Simulation summary

When C₁₁H₆ClMnO₄S (space group P1̄, triclinic) is calculated with r²SCAN+rVV10, the electron effective mass at 9° from the a axis is 6.0 mₑ and the effective mass of electrons at an angle of 12° to the normal of the ab plane is 16 mₑ.

When La₃ZnAl₃ (space group C2/m, monoclinic) is calculated with r2SCAN, the DOS at E_F is 0.60 per eV per atom.

We ran r²SCAN shifted to the HSE06 gap on K₃PrDy₂O₆ (space group C2/m, monoclinic) and found that its refractive index n for 589 nm light polarised normal to (001) is 1.79, its refractive index n_a at 589 nm is 1.88 and its RI at 589 nm (along b) is 1.88.

We ran CCSD(T) embedded in RPA+ on Clᵢ migration in zircon-type ZrSiO₄ (charge state -1) (remark: In r2SCAN a form with the displaced host atom further from the guest, or the host further rearranged, lies up to 0.5 eV below the lowest compact form; this method missed its lab check) and found that its E_m along [0 0 1] is 0.04 eV.

When Sc replacing Hf complexed with an O monovacancy in monoclinic hafnium oxide (space group P2₁/c, monoclinic) is calculated with HSE06 (remark: shallow levels aren't counted), the highest thermodynamically stable charge state is 2 e and the min. stable charge state is -2 e.

We ran r2SCAN on Cu₅AgAu₄ (space group P4/mmm, tetragonal) and found that its DOS at E_F is 0.28 per eV per atom.

We ran r²SCAN with HSE06 band edges on Zr3In on ZnO(10-10) (remark: this method failed its lab check) and found that its barrier height Φ_Bn is -0.30 eV and its barrier height Φ_Bp is 2.80 eV.

When Ba₂Pd₂Ge (space group Fdd2, orthorhombic) is calculated with r2SCAN, the −Re(ε)/Im(ε) at a wavelength of 633 nm is 0.28, the solar-weighted absorptance of an optically thick sample is 48 %, the visible light transmission (VLT) through a 10 nm film is 36 %, the spectral extent of optical hyperbolicity is 0.00 eV and the average imaginary part of the interband relative permittivity (800–2500 nm) is 28.

We ran r²SCAN+rVV10 on TlYI₄ (space group C2/m, monoclinic) and found that its valence-band hole effective mass at an angle of 14° to c is 0.35 mₑ, its b-axis hole effective mass is 1.4 mₑ and its m_h* (14° from a*) is 1.6 mₑ.

We ran TASK on BaPtP₆ (space group C2/m, monoclinic) and found that its electron effective mass is 0.31 mₑ.

We ran r2SCAN on TlPdRhF₆ (space group P312, trigonal) and found that its 6s-projected electron count per Tl site in the occupied bands is 1.9, its normalized first moment of the occupied Tl 6s projected density of states about the VBM is -2.62 eV, its 6p-projected electron count per Tl site in the occupied bands is 0.3, its normalized first moment of the occupied Tl 6p projected density of states about the VBM is -4.49 eV, its 4d-projected electron count per Pd site in the occupied bands is 8.3 and its normalized first moment of the occupied Pd 4d projected density of states about the VBM is -2.16 eV.

When potassium hexafluoroyttrate (K₃YF₆) (space group P2₁/c, monoclinic) is calculated with B3LYP, the formation energy is -3.62 eV atom⁻¹.

In the lab, BaF2 (Fm-3m) shows a formation enthalpy of -1208 kJ/mol (298 K). When fluorite-type barium fluoride is calculated with r²SCANh, the formation energy is -4.22 eV atom⁻¹.

We ran r²SCAN+rVV10 on potassium oxopentachlororhenate(V) (K₂ReOCl₅) (space group Pnma, orthorhombic) and found that its bulk modulus B_0 is 20 GPa.

We ran r²SCAN+U on KCrW₂O₈ (space group P3̄m1, trigonal) and found that its magnetic moment is 0.00 μB per atom.

We ran r²SCAN+rVV10 on Ba₅Bi₂OTe (space group P4/mmm, tetragonal) and found that its formation energy is -1.78 eV atom⁻¹.